First-principles data

Eu₂(CO₃)₃ (#5)
functional: r2SCAN
volume of the unit cell (Z = 4): 799.1 Å³

RuNiSi2 (Pmn21)
functional: r2SCAN+rVV10
conventional cell volume: 101.3 Å³
number of atoms in the cell: 8
volume per atom: 12.66 Å³

CaLa2PdO6 (P21/c)
functional: r2SCAN
unit cell volume: 273.4 Å³
number of formula units Z: 2
volume per atom: 13.67 Å³

MoZn₇ (#225)
functional: r2SCAN
unit cell volume (Z = 4): 457.0 Å³
volume per atom: 14.28 Å³

octachlorotrisilane (#219)
functional: r2SCAN+rVV10
cell volume V: 4884 Å³
number of formula units Z: 16
volume per atom: 27.75 Å³

calcium metaborate (#4)
functional: r2SCAN
unit cell volume: 250.9 Å³
number of atoms in the cell: 28

Zr3SiO4 (Imm2)
functional: PBEsol
conventional cell volume (16 atoms): 198.7 Å³
volume per atom: 12.42 Å³

δ′-niobium nitride (#194)
functional: PBE
cell volume (Z = 2): 42.92 Å³

Cs₃YF₆ (#148)
functional: r2SCAN
volume of the unit cell (hexagonal axes, Z = 6): 1565 Å³

CuGaSeS (#24)
functional: PBE0+SOC
conventional cell volume (Z = 4): 327.2 Å³
volume per atom: 20.45 Å³

CaPd₄Ga₆ (#187)
functional: r2SCAN
unit cell volume (Z = 1): 186.9 Å³
volume per atom: 16.99 Å³

CuAlSeS (#81)
functional: r2SCAN
conventional cell volume (16 atoms): 318.5 Å³

Li₈Te₃O (#221)
functional: PBEsol
cell volume V: 217.5 Å³
number of formula units Z: 1

Ca3CePu2N6 (C2/m)
functional: r2SCAN
volume of the conventional unit cell: 367.2 Å³
number of formula units Z: 2

TaTi₃Si₄ (#47)
functional: revPBE
volume of the conventional unit cell: 122.2 Å³
number of formula units Z: 1

AlGa₃Sn₄Se₄ (#6)
functional: rVV10
unit cell volume: 356.0 Å³
number of formula units Z: 1